Computed values

La₂U₂Se₇ [Imm2]
functional: r2SCAN+rVV10
formation enthalpy: -1.90 eV/atom

alpha-selenium dioxide
functional: revTPSS
formation enthalpy: -0.65 eV/atom
experiment: formation enthalpy = -225.35 kJ/mol, or -0.77853 eV/atom (298 K)

Cu₂Al₂TeSe₃ [C2]
functional: r2SCAN+rVV10
formation enthalpy: -0.64 eV/atom

Li₅CeTe₄ [Immm]
functional: r2SCAN+rVV10
formation enthalpy: -1.27 eV/atom